Calculated properties

r2SCAN+rVV10 run on CsCuWTe4 in I-4, no. 82 finished: unit cell volume (Z = 2) = 476.8 Å³
r2SCAN+rVV10 run on SbSe2 in C2/m, no. 12 finished: conventional cell volume (12 atoms) = 352.3 Å³, volume per atom = 29.36 Å³
HSEsol+SOC run on Ca2AgZn3 in R-3m, no. 166 finished: unit cell volume (hexagonal axes, Z = 3) = 364.5 Å³
r2SCAN+rVV10 run on AgBi2CuSe4 in Pmn21 finished: conventional cell volume (16 atoms) = 457.8 Å³, volume per atom = 28.61 Å³
DFT-PBEsol run on AuCu in P63/mmc, no. 194 finished: unit cell volume (Z = 2) = 66.87 Å³, volume per atom = 16.72 Å³
DFT (r2SCAN) run on Ti4Mn3Al in P4/mmm, no. 123 finished: volume of the conventional unit cell (Z = 1) = 113.8 Å³
MACE-MPA-0 (machine-learned potential) run on In2AlP2As in I-4m2, no. 119 finished: unit-cell volume (12 atoms) = 303.8 Å³
r2SCAN+rVV10 run on CuNi3V4Te8 in Pm, no. 6 finished: cell volume V (Z = 1) = 358.1 Å³
AM05 run on B2 IrAl in Pm-3m, no. 221 finished: conventional cell volume (Z = 1) = 26.63 Å³
DFT-PBE run on Tm3Cu4Ge4 in Immm, no. 71 finished: cell volume = 380.8 Å³, number of formula units Z = 2, volume per atom = 17.31 Å³
SevenNet-0 (machine-learned potential) run on bcc Co finished: volume of the unit cell = 21.83 Å³, number of atoms in the cell = 2
DFT (r2SCAN) run on NaNi4O8 in C2/m finished: unit cell volume = 306.5 Å³, number of formula units Z = 2, volume per atom = 11.79 Å³
DFT-PBEsol run on TiWC2 in R3m, no. 160 finished: cell volume (hexagonal axes) = 121.5 Å³, number of formula units Z = 3
DFT-PBEsol run on KRb2P in Fm-3m, no. 225 finished: volume of the conventional unit cell (Z = 4) = 542.6 Å³
DFT (r2SCAN) run on Sr3HfFe2O9 in P4/mmm, no. 123 finished: unit cell volume (Z = 1) = 183.7 Å³
hybrid DFT (HSE06) run on AgCu3Rh4(SO4)8 in C2/m finished: conventional cell volume = 1268 Å³, number of formula units Z = 2